- Na7O2Br3 (space group I4/mmm, no. 139): DFT-HSE06 calculated band gap 3.41 eV
- Mg2In2Se5 (space group P-3m1), In on Mg's site: DD-RSH-CAM transition level above valence band (+1/0) 1.86 eV, transition level below conduction band (+1/0) 0.01 eV
- MgYLa4 (space group P4/mmm, no. 123): DFT-r2SCAN mean Bader charge (La) 0.16 e, mean Bader charge (Y) -0.03 e, mean Bader charge (Mg) -0.59 e
- ScZrNi2Sn2 (space group R3m): DFT-r2SCAN states at Fermi level with spin-orbit coupling 0.59 per eV per atom